With DFT-r2SCAN, we obtain for monoclinic Hf36In18BN18 (Cm, #8) (no spin) an atomic volume of 17 Å3/atom.